Within r2SCAN, SnNi2Sc in P63/mmc, No. 194 is found to have a spectral reflectance R(λ) at 450 nm of 43 %, a spectral reflectance R(λ) at 550 nm of 45 %, a spectral reflectance R(λ) at 633 nm of 48 % and a spectral reflectance R(λ) at 650 nm of 48 %.
Ga3Au2MgCa2 in Cm, No. 8 was studied in r2SCAN, where its spectral reflectance R(λ) at 450 nm equals 58 %, its spectral reflectance R(λ) at 550 nm equals 55 %, its spectral reflectance R(λ) at 633 nm equals 55 % and its spectral reflectance R(λ) at 650 nm equals 55 %.
Within r2SCAN, GaBaAsF in P4/nmm, No. 129 is found to have a spectral reflectance R(λ) at 450 nm of 38 %, a spectral reflectance R(λ) at 550 nm of 39 %, a spectral reflectance R(λ) at 633 nm of 34 % and a spectral reflectance R(λ) at 650 nm of 32 %.
Within r2SCAN+rVV10, Bi2Te in P-3m1 is found to have a spectral reflectance R(λ) at 450 nm of 74 %, a spectral reflectance R(λ) at 550 nm of 72 %, a spectral reflectance R(λ) at 633 nm of 67 % and a spectral reflectance R(λ) at 650 nm of 66 %.
Within r2SCAN, PdTiSb in F-43m, No. 216 is found to have a spectral reflectance R(λ) at 450 nm of 48 %, a spectral reflectance R(λ) at 550 nm of 46 %, a spectral reflectance R(λ) at 633 nm of 44 % and a spectral reflectance R(λ) at 650 nm of 44 %.
Co2AlB2 in Cmmm was studied in r2SCAN, where its spectral reflectance R(λ) at 450 nm equals 38 %, its spectral reflectance R(λ) at 550 nm equals 38 %, its spectral reflectance R(λ) at 633 nm equals 43 % and its spectral reflectance R(λ) at 650 nm equals 44 %.
Al2NiTa6 in P-62m, No. 189 was studied in r2SCAN, where its spectral reflectance R(λ) at 450 nm equals 52 %, its spectral reflectance R(λ) at 550 nm equals 55 %, its spectral reflectance R(λ) at 633 nm equals 55 % and its spectral reflectance R(λ) at 650 nm equals 55 %.
Pd5YCaP2 in P4/mmm, No. 123 was studied in r2SCAN, where its spectral reflectance R(λ) at 450 nm equals 52 %, its spectral reflectance R(λ) at 550 nm equals 58 %, its spectral reflectance R(λ) at 633 nm equals 61 % and its spectral reflectance R(λ) at 650 nm equals 61 %.
Ga4Ti5 in P63/mcm, No. 193 was studied in r2SCAN, where its spectral reflectance R(λ) at 450 nm equals 48 %, its spectral reflectance R(λ) at 550 nm equals 49 %, its spectral reflectance R(λ) at 633 nm equals 52 % and its spectral reflectance R(λ) at 650 nm equals 53 %.
Sn2Cu9Ca in P4/mbm, No. 127 was studied in r2SCAN, where its spectral reflectance R(λ) at 450 nm equals 61 %, its spectral reflectance R(λ) at 550 nm equals 66 %, its spectral reflectance R(λ) at 633 nm equals 65 % and its spectral reflectance R(λ) at 650 nm equals 64 %.
Tl2SbSe3 in C2/m, No. 12 was studied in r2SCAN+rVV10, where its spectral reflectance R(λ) at 450 nm equals 57 %, its spectral reflectance R(λ) at 550 nm equals 54 %, its spectral reflectance R(λ) at 633 nm equals 49 % and its spectral reflectance R(λ) at 650 nm equals 48 %.
In2TiZr3 in Cmmm, No. 65 was studied in r2SCAN, where its spectral reflectance R(λ) at 450 nm equals 49 %, its spectral reflectance R(λ) at 550 nm equals 55 %, its spectral reflectance R(λ) at 633 nm equals 58 % and its spectral reflectance R(λ) at 650 nm equals 58 %.
Within r2SCAN, Ga5CuSc6 in Cmmm, No. 65 is found to have a spectral reflectance R(λ) at 450 nm of 51 %, a spectral reflectance R(λ) at 550 nm of 55 %, a spectral reflectance R(λ) at 633 nm of 57 % and a spectral reflectance R(λ) at 650 nm of 57 %.
Cu2IrY2 in C2/m, No. 12 was studied in r2SCAN, where its spectral reflectance R(λ) at 450 nm equals 53 %, its spectral reflectance R(λ) at 550 nm equals 52 %, its spectral reflectance R(λ) at 633 nm equals 56 % and its spectral reflectance R(λ) at 650 nm equals 56 %.
Sn2Cu4Sr in I4/mcm, No. 140 was studied in r2SCAN, where its spectral reflectance R(λ) at 450 nm equals 53 %, its spectral reflectance R(λ) at 550 nm equals 51 %, its spectral reflectance R(λ) at 633 nm equals 50 % and its spectral reflectance R(λ) at 650 nm equals 49 %.
YCu2Sb2O4Se2 in I4/mmm was studied in r2SCAN+rVV10, where its spectral reflectance R(λ) at 450 nm equals 25 %, its spectral reflectance R(λ) at 550 nm equals 28 %, its spectral reflectance R(λ) at 633 nm equals 27 % and its spectral reflectance R(λ) at 650 nm equals 27 %.
Y3Sc2Al3 in Immm was studied in r2SCAN, where its spectral reflectance R(λ) at 450 nm equals 54 %, its spectral reflectance R(λ) at 550 nm equals 58 %, its spectral reflectance R(λ) at 633 nm equals 56 % and its spectral reflectance R(λ) at 650 nm equals 55 %.
PtEuGe in P213, No. 198 was studied in r2SCAN, where its spectral reflectance R(λ) at 450 nm equals 48 %, its spectral reflectance R(λ) at 550 nm equals 47 %, its spectral reflectance R(λ) at 633 nm equals 51 % and its spectral reflectance R(λ) at 650 nm equals 50 %.
AlCuY2 in Fm-3m, No. 225 was studied in r2SCAN, where its spectral reflectance R(λ) at 450 nm equals 45 %, its spectral reflectance R(λ) at 550 nm equals 44 %, its spectral reflectance R(λ) at 633 nm equals 51 % and its spectral reflectance R(λ) at 650 nm equals 52 %.
ScFeCoB2 in I-4m2 was studied in r2SCAN, where its spectral reflectance R(λ) at 450 nm equals 54 %, its spectral reflectance R(λ) at 550 nm equals 54 %, its spectral reflectance R(λ) at 633 nm equals 59 % and its spectral reflectance R(λ) at 650 nm equals 59 %.
NiCaAs in I41md, No. 109 was studied in r2SCAN, where its spectral reflectance R(λ) at 450 nm equals 38 %, its spectral reflectance R(λ) at 550 nm equals 51 %, its spectral reflectance R(λ) at 633 nm equals 57 % and its spectral reflectance R(λ) at 650 nm equals 57 %.
Within r2SCAN+rVV10, Bi2CuCa in P4/nmm, No. 129 is found to have a spectral reflectance R(λ) at 450 nm of 40 %, a spectral reflectance R(λ) at 550 nm of 33 %, a spectral reflectance R(λ) at 633 nm of 56 % and a spectral reflectance R(λ) at 650 nm of 59 %.
Mg2Fe3Ge in P63/mmc was studied in r2SCAN, where its spectral reflectance R(λ) at 450 nm equals 54 %, its spectral reflectance R(λ) at 550 nm equals 55 %, its spectral reflectance R(λ) at 633 nm equals 55 % and its spectral reflectance R(λ) at 650 nm equals 55 %.
Within r2SCAN, Pd9Zr2Y in P4/mmm, No. 123 is found to have a spectral reflectance R(λ) at 450 nm of 65 %, a spectral reflectance R(λ) at 550 nm of 63 %, a spectral reflectance R(λ) at 633 nm of 59 % and a spectral reflectance R(λ) at 650 nm of 58 %.
Within r2SCAN, AuMo4Ta5 in P4/mmm, No. 123 is found to have a spectral reflectance R(λ) at 450 nm of 50 %, a spectral reflectance R(λ) at 550 nm of 55 %, a spectral reflectance R(λ) at 633 nm of 59 % and a spectral reflectance R(λ) at 650 nm of 60 %.
Pt2La3B2N3 in I4/mmm, No. 139 was studied in r2SCAN, where its spectral reflectance R(λ) at 450 nm equals 28 %, its spectral reflectance R(λ) at 550 nm equals 26 %, its spectral reflectance R(λ) at 633 nm equals 26 % and its spectral reflectance R(λ) at 650 nm equals 26 %.
Within r2SCAN, Zn3Cu8Ca in P3m1, No. 156 is found to have a spectral reflectance R(λ) at 450 nm of 62 %, a spectral reflectance R(λ) at 550 nm of 65 %, a spectral reflectance R(λ) at 633 nm of 74 % and a spectral reflectance R(λ) at 650 nm of 76 %.
Within r2SCAN, ScMg4S5 in I4/mmm, No. 139 is found to have a spectral reflectance R(λ) at 450 nm of 16 %, a spectral reflectance R(λ) at 550 nm of 12 %, a spectral reflectance R(λ) at 633 nm of 11 % and a spectral reflectance R(λ) at 650 nm of 11 %.
Within r2SCAN, Ga3Ba2Si in P-6m2, No. 187 is found to have a spectral reflectance R(λ) at 450 nm of 47 %, a spectral reflectance R(λ) at 550 nm of 39 %, a spectral reflectance R(λ) at 633 nm of 33 % and a spectral reflectance R(λ) at 650 nm of 33 %.
Within r2SCAN, Zn5Al7 in Pmm2 is found to have a spectral reflectance R(λ) at 450 nm of 87 %, a spectral reflectance R(λ) at 550 nm of 83 %, a spectral reflectance R(λ) at 633 nm of 79 % and a spectral reflectance R(λ) at 650 nm of 78 %.
Al16Rh7Hf6 in Fm-3m, No. 225 was studied in r2SCAN, where its spectral reflectance R(λ) at 450 nm equals 53 %, its spectral reflectance R(λ) at 550 nm equals 49 %, its spectral reflectance R(λ) at 633 nm equals 44 % and its spectral reflectance R(λ) at 650 nm equals 44 %.
Y2Pd2Cu in C2/m was studied in r2SCAN, where its spectral reflectance R(λ) at 450 nm equals 45 %, its spectral reflectance R(λ) at 550 nm equals 50 %, its spectral reflectance R(λ) at 633 nm equals 52 % and its spectral reflectance R(λ) at 650 nm equals 53 %.